| formula | space group | system | theory | remark | result |
|---|---|---|---|---|---|
| CeRhAl | Pnma | dilute solid solution of manganese | r2SCAN | it replaces Al | heat of solution at saturation 0.02 eV; change of volume 1.1 Å³ per solute atom; solute moment 4.0 μB |
| FeB-type ZrSi | - | dilute solid solution of phosphorus | r2SCAN | it replaces Si | heat of solution at saturation 0.77 eV; change of volume -2.3 Å³ per solute atom |
| Ti8AlC4 | I4/m | dilute In solute | r2SCAN | it replaces Al | heat of solution at saturation -0.31 eV; change of volume 3.3 Å³ per solute atom |
| ε-Ag3Sn | Pmmn | dilute Al solute | r2SCAN | it replaces Sn | heat of solution at saturation 0.24 eV; change of volume -8.4 Å³ per solute atom |